Computed values

* vanadium molybdenum nitride VMo₂N₃ (P-6m2): r2SCAN meta-GGA unit cell volume 56.76 Å³, number of formula units Z 1, volume per atom 9.460 Å³
* GeSi2C2Sn (P3m1): DFT (PBEsol) unit-cell volume 92.38 Å³, number of atoms in the cell 6, volume per atom 15.40 Å³
* mercury iridium sulfide HgIr₂S₄ (Fd-3m): r2SCAN meta-GGA cell volume 1075 Å³, number of atoms in the cell 56, volume per atom 19.19 Å³
* calcium lutetium oxide Ca₂Lu₂O₅ (P4/mmm): WC volume of the unit cell (9 atoms) 134.6 Å³
* potassium platinum sulfide K₂PtS₂ (Cmc2₁): r2SCAN-L unit cell volume 497.0 Å³, number of formula units Z 4, volume per atom 24.85 Å³
* vanadium lead oxide V₆Pb₂O (P-3m1): DFT (PBEsol) unit cell volume (9 atoms) 128.4 Å³
* Co₄PtNi₄ intermetallic (I4/mmm): MACE-MPA-0 (machine-learned potential) cell volume V (18 atoms) 207.3 Å³
* UCoSiC (P4/nmm): r2SCAN meta-GGA cell volume V (8 atoms) 110.1 Å³